According to r2SCAN+rVV10 with HSE06 band edges, Ibam SiS2(010) on I41/amd ScVO4(101) has a valence band offset of SiS2 with respect to ScVO4 of 0.30 eV and a conduction band offset of SiS2 with respect to ScVO4 of 0.03 eV.
At the r2SCAN+rVV10 level, F-43m ZnSe(110) on F-43m ZnS(110) shows a valence band offset of ZnSe with respect to ZnS of 0.60 eV.